First-principles data

* Ag(O$_{2}$)F (P2$_{1}$, monoclinic): r2SCAN+rVV10 log moment slope with log volume 1.34, hydrostatic bulk modulus 32.2 GPa
* Co$_{2}$NbIn (Fm$\bar{3}$m, cubic): r2SCAN log moment slope with log volume 1.45, hydrostatic bulk modulus 181 GPa
* YFe$_{2}$Ge$_{2}$ (I4/mmm, tetragonal): r2SCAN log moment slope with log volume 0.64, hydrostatic bulk modulus 112 GPa
* MnRh2Ir5 (I4/mmm): r2SCAN log moment slope with log volume 1.77, hydrostatic bulk modulus 304 GPa
* Ba2LaPtO6 (Fm-3m): r2SCAN log moment slope with log volume 0.14, hydrostatic bulk modulus 135 GPa
* NbCo4Al5 (P4/mmm): r2SCAN log moment slope with log volume 3.80, hydrostatic bulk modulus 171 GPa
* Nd$_{3}$Ni$_{13}$B$_{2}$ (P6/mmm, hexagonal): r2SCAN (remark: 4f moments left out) log moment slope with log volume 2.17, hydrostatic bulk modulus 159 GPa
* Sc$_{12}$Ni$_{6}$Sn (Im$\bar{3}$, cubic): r2SCAN log moment slope with log volume 0.94, hydrostatic bulk modulus 81.5 GPa
* Hf$_{4}$FeCo$_{3}$ (I4/mmm, tetragonal): r2SCAN log moment slope with log volume 1.82, hydrostatic bulk modulus 155 GPa
* Co$_{5}$Al (Cmmm, orthorhombic): r2SCAN log moment slope with log volume 0.48, hydrostatic bulk modulus 188 GPa
* D03 triiron silicide: r2SCAN log moment slope with log volume 1.13, hydrostatic bulk modulus 184 GPa
* La$_{2}$CoRhSi$_{4}$ (Amm2, orthorhombic): r2SCAN log moment slope with log volume 2.23, hydrostatic bulk modulus 110 GPa
* Ni$_{6}$IrPt (P4/mmm, tetragonal): r2SCAN log moment slope with log volume 1.28, hydrostatic bulk modulus 230 GPa
* VMnFeGa (F-43m): r2SCAN log moment slope with log volume 1.08
* Cr$_{3}$Ni$_{3}$Rh$_{2}$ (Immm, orthorhombic): r2SCAN log moment slope with log volume 1.46, hydrostatic bulk modulus 180 GPa
* EuAu$_{3}$(CN)$_{6}$·3H$_{2}$O (P6$_{3}$/mcm, hexagonal): r2SCAN+rVV10 log moment slope with log volume -0.01, hydrostatic bulk modulus 29.2 GPa
* Fe3N2 (Pbcm): r2SCAN log moment slope with log volume 0.69, hydrostatic bulk modulus 151 GPa
* CoFeLaGe2 (I-4m2, tetragonal): r2SCAN log moment slope with log volume 0.99, hydrostatic bulk modulus 96.5 GPa
* Ba3SmIr2O9 (P63/mmc): r2SCAN (remark: 4f moments left out) log moment slope with log volume 0.52, hydrostatic bulk modulus 131 GPa
* L11 NiCu (R-3m): r2SCAN log moment slope with log volume 2.57, hydrostatic bulk modulus 193 GPa
* Sr$_{2}$RuO$_{4}$ (SRO214) (I4$_{1}$/acd, tetragonal): r2SCAN log moment slope with log volume 0.07, hydrostatic bulk modulus 145 GPa
* HfCo6Ga6 (Immm): r2SCAN log moment slope with log volume 0.83, hydrostatic bulk modulus 153 GPa
* BaAgCu2F8 (I-4): r2SCAN log moment slope with log volume 0.22, hydrostatic bulk modulus 53.1 GPa
* Ni$_{3}$Ga (Pm$\bar{3}$m, cubic): r2SCAN log moment slope with log volume 1.02, hydrostatic bulk modulus 203 GPa